DFT results

Y5PdCu4 (P4/mmm) by r2SCAN => mean Y Bader volume 16.5 Å³, mean Pd Bader volume 27.4 Å³, mean Cu Bader volume 24.8 Å³
chalcopyrite zinc germanium diphosphide (I-42d, No. 122), antisite zinc on the germanium sublattice by r2SCAN with HSE06 band edges => acceptor level (1−/0) above Ev 0.13 eV, acceptor level (1−/0) below Ec 1.75 eV, double acceptor level (2−/1−) above Ev 0.46 eV, double acceptor level (2−/1−) below Ec 1.43 eV